PBEsol predicts that hexagonal Gd₂O₃ (space group P-3m1) (remark: other calculations of this phase find no net moment) has a total spin moment of 14.0 μB/formula unit. r2SCAN predicts that CaPd6Sb4 (space group P-6m2) has a net moment of 0.00 μB/formula unit. PBEsol predicts that CrBaF₄ (space group I4/mcm) has a magnetic moment of 0.00 μB/formula unit. r2SCAN+rVV10 gives Bi₂GeSe₅ (space group Cmc2₁) a magnetic moment of 0.00 μB per formula unit. PBE gives TiCaLi₂O₄ (space group I-42m) a net magnetic moment of 0.00 μB per formula unit. optB88-vdW gives Sc3CoIn2 (space group P4/mmm) (remark: doubtful: a missing or small moment may come from starting with too little spin, or none) a total spin moment of 0.46 μB per formula unit. r2SCAN gives Ti₂CrO₆ (space group P4₂/mnm) (remark: the magnetic order is undecided) a total spin moment of 2.00 μB/formula unit. r2SCAN predicts that Zn₄Ni₃Mn (space group Immm) has a total spin moment of 4.59 μB per formula unit. MS2 predicts that Co3Au3Sn2 (space group P-6m2) (remark: another spin order may be lower) has a total spin moment per formula unit of 5.19 μB. HSE06 gives 3R-ScCuO₂ a total magnetic moment of 0.00 μB per formula unit. r2SCAN predicts that Ca2LaAu3 (space group Cmmm) has a total spin moment of 0.00 μB per formula unit. r2SCAN gives CoCrP (space group Pnma) a total magnetic moment of 1.4 μB/formula unit. r2SCAN+SOC predicts that CrMnB₄ (space group P6/mmm) has a total magnetic moment of 4.27 μB per formula unit. r2SCAN predicts that AlBa₃N₃ (space group P6₃/m) has a total magnetic moment of 0.00 μB per formula unit. r2SCAN gives Al3BN4 (space group Cm) a magnetic moment of 0.00 μB/formula unit. MVS gives Pt₄MoSe₁₀ (space group C2/m) (remark: another spin order may be lower) a magnetic moment per formula unit of 2.20 μB. r2SCAN predicts that TiP (space group P6₃/mmc) has a total magnetic moment per formula unit of 0.00 μ_B. r2SCAN+rVV10 gives HgAg₂GeTe₄ (space group I-42m) a total spin moment of 0.00 μB/formula unit. r2SCAN predicts that ZnCu₆O₈ (space group Fm-3m) (remark: the magnetic order is undecided) has a net magnetic moment of 2.0 μB per formula unit. r2SCAN+rVV10 predicts that CaPtHf2O6 (space group Cmmm) has a magnetic moment of 0.00 μB per formula unit. r2SCAN predicts that antiperovskite CuMn₃N (space group Pm-3m) (remark: the magnetic order is undecided) has a magnetic moment of 10.69 μB/formula unit. r2SCAN gives BaNi2(AsO4)2 (space group R-3) a total magnetic moment of 0.00 μB/formula unit. r2SCAN gives Ir₂RuSi₂ (space group P-3m1) a magnetic moment per formula unit of 0.00 μB. PBEsol gives Tc₂N (space group P6₃/mmc) a net magnetic moment of 0.00 μB/formula unit. WC predicts that Ni₄Ir (space group I4/m) has a net moment of 0.00 μB/formula unit. r2SCAN-L gives Mg₂Ti₃ (space group R-3m) (remark: another spin order may be lower) a total spin moment of 2.07 μB/formula unit. r2SCAN predicts that GdS (space group Fm-3m) has a magnetic moment of 0.00 μB per formula unit. r2SCAN predicts that V₂BaSb₂ (space group P-1) (remark: the magnetic order is undecided) has a magnetic moment per formula unit of 0.00 μB. HSE06+D3 predicts that chalcopyrite AlAgS₂ (space group I-42d) has a total spin moment of 0.00 μB per formula unit. r2SCAN+rVV10 gives VBr3 (space group P-31m) a net moment per formula unit of 0.00 μB. r2SCAN+rVV10 predicts that CsMgBi (space group P4/nmm) has a magnetic moment of 0.00 μB per formula unit. r2SCAN+rVV10 predicts that AlMn₃V₂ (space group P4/mmm) (remark: doubtful) has a net moment of 4.15 μB/formula unit.